Simulation summary

With r²SCAN shifted to the HSE06 gap, we obtain for orthorhombic KNaPtP2 in Cmcm a calculated offset of the absorption onset above the band gap of 0.29 eV, a direct optical absorption onset E_onset at 10 μm⁻¹ of 1.36 eV, an optical absorption coefficient for vertical transitions at a wavelength of 589 nm of 16 per μm and a theoretical maximum power conversion efficiency of a 0.5 μm thick solar cell from direct absorption of 20.6 %.
With HSE06, we obtain for monoclinic Sc4SiN3 in P21/m (spin polarization neglected) an average volume per atom of 13 A^3/atom.
Calculations on rhombohedral MgMnTi2O6 in R3 with r²SCAN+U yield a spacing between the uppermost valence band and the next one of like spin of 0.04 eV.
Calculations on monoclinic MoO(P2O7) in C2/m with r²SCAN and r²SCAN+rVV10 yield a static relative permittivity of 12.
Calculations on a native La interstitial in rhombohedral LaMg3Bi3 in R-3 with r²SCAN+rVV10 with HSE06 band edges yield a (3+/2+) level relative to the valence band maximum of 0.68 eV, a (3+/2+) level's depth below the conduction band minimum of 0.36 eV, a (2+/1+) level relative to the valence band maximum of 0.81 eV, a (2+/1+) level's depth below the conduction band minimum of 0.24 eV, a (1+/0) level relative to the valence band maximum of 0.94 eV and a (1+/0) level's depth below the conduction band minimum of 0.11 eV.
Calculations on tetragonal EuGdMg2 in P4/mmm with r2SCAN yield an average volume per atom of 30 A^3/atom.
Calculations on tetragonal Sc5Co4Ni in P4/mmm (+1.6% uniaxial strain parallel to [100]) with SevenNet-l3i5 (machine-learned potential) (remark: without LO-TO splitting) yield a highest-frequency Γ mode without LO–TO splitting of 293 cm^-1.
With r2SCAN, we obtain for monoclinic Y2CuSi in P21/m an yttrium 4d density of states at the Fermi energy per eV per yttrium atom of 0.76, a copper 3d density of states at the Fermi energy per eV per copper atom of 0.068 and a silicon 3p density of states at the Fermi energy per eV per silicon atom of 0.15.
With r²SCAN+rVV10 with HSE06 band edges, we obtain for the P21/c lanthanum tantalate (100)/Pnma antimony selenide (100) interface a hole barrier from LaTaO4 into Sb2Se3 of -2.78 eV and an electron barrier from Sb2Se3 into LaTaO4 of 0.880 eV.
Calculations on rhombohedral MgReO3 in R3c with r2SCAN yield an incompressibility of 209 GPa.
Calculations on monoclinic Ba3Pd4Al2 in C2/m with r2SCAN yield a real part of the dielectric function at 633 nm of -4.8 and an absorptive part ε_2 of the complex permittivity for 633 nm light of 9.7.
Calculations on monoclinic K2Au2ThTe4 in C2/m with HSE06 yield a calculated E_g (direct) of 0.88 eV, a calculated band gap with SOC of 0.82 eV and a calculated direct band gap with SOC of 0.82 eV.